Simulation summary

tetradymite-type Hf2PTe2 by r2SCAN+rVV10 => volume of the unit cell (hexagonal axes, Z = 3) 370.7 Å³
niobium palladium boride NbPdB in Cmcm, no. 63 by r2SCAN => volume of the unit cell 149.8 Å³, number of atoms in the cell 12